compound, space group, case, theory, remark, result
HgLaRbCl6, P-31c, -, r2SCAN+rVV10, -, formation energy relative to the convex hull 101 meV per atom; cohesive energy (E_coh) 3.51 eV atom⁻¹; mass density 3.53 g/cm3; ΔHf (incl. SOC) -1.989 eV atom⁻¹
MgBiO2F, P4mm, holes, HSE06+SOC, -, 900 K Seebeck coefficient when doped to 1e+18 carriers per cubic centimeter 842 μV/K; 900 K Seebeck coefficient when doped to 1e+19 carriers per cubic centimeter 644 μV/K; 900 K Seebeck coefficient when doped to 1e+20 carriers per cubic centimeter 446 μV/K; 900 K Seebeck coefficient when doped to 1e+21 carriers per cubic centimeter 250 μV/K
2D heterostructure In2Se3-tet/Bi2Se3, -, -, r2SCAN+rVV10, "unreliable, as it has next to no gap", interfacial binding energy (Eb) 12.70 meV Å⁻²; d_interlayer 3.384 Å
Cr2BiAgO8, I-4, O self-interstitial, r2SCAN with HSE06 band edges, "By its imaginary polar vibration the perfect crystal would distort at 0 K, and these numbers are for the undistorted form", (0/2-) CTL above the VBM 1.66 eV; (0/2-) CTL below the CBM 0.88 eV
PuSr2KO5, Immm, -, DFT-r2SCAN, -, average volume per atom 17.6 Å^3/atom
La5As4Se, C2/m, -, r2SCAN+rVV10, -, imaginary part of the dielectric constant due to interband transitions at 0.5 eV 0.19; imaginary part of the dielectric constant due to interband transitions at 0.75 eV 0.08; imaginary part of the dielectric constant due to interband transitions at 1 eV 0.07; imaginary part of the dielectric constant due to interband transitions at 1.25 eV 0.19; imaginary part of the dielectric constant due to interband transitions at 1.5 eV 1.9; imaginary part of the dielectric constant due to interband transitions at 2 eV 7.2
MgNa4TeO6, C2, Al on the Mg site, r2SCAN with HSE06 band edges, further charges may be stable, unpaired-electron count n_unp at a net charge of +1 0.00; unpaired-electron count n_unp at a net charge of 0 1
InCdSbTe(11-20) surface, R3m, -, the study of adsorption in HSE06+D4 (starting from r2SCAN's structures), -, "H* adsorption energy ΔE_ads (hybrid DFT, HSE06+D4) 0.71 eV"